DFT results

| formula | space group | method | monolayer ionization potential [eV] | single-layer electron affinity [eV] | monolayer thickness excluding van der Waals radii [angstrom] | repeat distance per layer in the bulk [angstrom] | shortest distance between atoms in adjacent layers [angstrom] |
|---|---|---|---|---|---|---|---|
| Li2Sn(OH)6·2H2O | P2_1/c | r2SCAN+rVV10 | 6.49 | 1.56 | 4.16 | 5.14 | 1.81 |